Computed values

r2SCAN+U+rVV10 run on CrSn2O6 (P21/c) finished: cell volume = 795.6 Å³, number of formula units Z = 8
HSE06 run on Mg2CdTi (P4/mmm, #123) finished: cell volume V = 78.67 Å³, number of atoms in the cell = 4, volume per atom = 19.67 Å³
r2SCAN run on Ir3Ti2Hf3 (P63/mcm, #193) finished: unit cell volume = 279.4 Å³, number of atoms in the cell = 16, volume per atom = 17.46 Å³
PBEsol run on GaV4C2As (P-6m2, #187) finished: unit cell volume = 92.57 Å³, number of atoms in the cell = 8
vdW-DF2 run on CsIO3 (R3m) finished: unit cell volume (hexagonal axes, Z = 3) = 330.0 Å³, volume per atom = 22.00 Å³
PET-OMat-S (machine-learned potential) run on SnK2F6 (Fm-3m, #225) finished: unit-cell volume = 655.7 Å³, number of atoms in the cell = 36
PBE run on Fe2WB3 (Amm2, #38) finished: unit-cell volume = 215.8 Å³, number of atoms in the cell = 24
SevenNet-0+D3(BJ) (machine-learned potential) run on 1T-SnSe2 (P-3m1) finished: unit cell volume (Z = 1) = 74.67 Å³, volume per atom = 24.89 Å³
PBEsol run on Ga6N2P3As (P3m1) finished: cell volume V (Z = 1) = 209.3 Å³, volume per atom = 17.45 Å³
r2SCAN run on In2Bi2SrBa3S10 (Cm, #8) finished: unit-cell volume = 978.0 Å³, number of formula units Z = 2, volume per atom = 27.17 Å³
r2SCAN run on P3N5 (P21/c, #14) finished: conventional cell volume (Z = 4) = 350.1 Å³, volume per atom = 10.94 Å³
PBEsol run on ScPtNS (P4/mmm) finished: volume of the conventional unit cell (4 atoms) = 56.02 Å³
r2SCAN+rVV10 run on C6H8N2O4 (P21/c) finished: volume of the conventional unit cell = 372.0 Å³, number of formula units Z = 2, volume per atom = 9.300 Å³
r2SCAN0 run on GaSO3Cl2F (P-1) finished: volume of the unit cell = 337.0 Å³, number of formula units Z = 2, volume per atom = 21.06 Å³
PET-MAD-S 1.6 (machine-learned potential) run on SnSrCs2Te4 (I-42m, #121) finished: volume of the conventional unit cell = 688.9 Å³, number of atoms in the cell = 16
r2SCAN run on MnCoNiSi (F-43m) finished: volume of the unit cell = 182.6 Å³, number of atoms in the cell = 16